Computed values

CaLa3Ag4 (No. 123)
functional: r2SCAN meta-GGA
Drude plasma energy ħΩ_p: 3.94 eV
root mean square (RMS) electron velocity on the Fermi surface: 4.45 ×10⁵ m/s
product of resistivity and mean free path: 14.8 ×10⁻¹⁶ Ω m²
lowest plasma frequency ωp: 3.89 eV
maximum plasma frequency: 4.05 eV
ρλ product along the best axis: 13.4 ×10⁻¹⁶ Ω m²

MnRu (No. 221), double counting: fixed, bands: r2scan, kelvin: 600
functional: r²SCAN+DMFT at 600 K with a fixed double counting, paramagnetic
band gap of the paramagnetic state from DMFT: 0.0 eV
largest long-time local moment (z component, paramagnetic DMFT): 3.00 μ_B
max. local √⟨m_z²⟩ (DMFT): 3.32 μ_B